DFT results

| Formula | Symmetry | Functional | Remark | Magnetic moment per formula unit [μB] |
|---|---|---|---|---|
| tetragonal Al2CoRu2 | I4/mmm | DFT-r2SCAN | another spin order may be lower | 3.13 |
| zinc-blende CdS | F-43m | DFT-r2SCAN | - | 0.00 |
| tetragonal GaAg2BS4 | I-4 | DFT-r2SCAN | - | 0.00 |
| rhombohedral CrFeO3 | R3c | r2SCAN+U | - | 0.00 |
| triclinic Cs8Mo3O16As | P-1 | r2SCAN+U | the magnetic order is undecided | 1.00 |
| cubic Co2Mn | Fd-3m | DFT-r2SCAN | - | 7.4 |
| tetragonal Hf2Ca2Si2C | I4/mmm | DFT-r2SCAN | - | 0.00 |
| hexagonal Ir3Ho5 | P63/mcm | DFT-r2SCAN | 4f moments left out | 0.00 |
| triclinic Fe2CuLi7O10 | P-1 | r2SCAN+U | - | 0.00 |
| tetragonal Ga8CuSc2 | P4/mmm | DFT-r2SCAN | - | 0.00 |
| cubic Os3Ti4Sr8LiO24 | Pm-3m | r2SCAN+U | the magnetic order is undecided | 2.94 |
| rhombohedral BaAl2O7B2 | R32 | DFT-r2SCAN | - | 0.00 |
| trigonal SnCrVC | P-3m1 | DFT-r2SCAN | another spin order may be lower | 2.68 |
| monoclinic WBeO4 | P2/c | DFT-r2SCAN | - | 0.00 |
| cubic IrYSi | P213 | DFT-r2SCAN | - | 0.00 |
| tetragonal Ac4O5Te | I-4 | DFT-r2SCAN | - | 0.00 |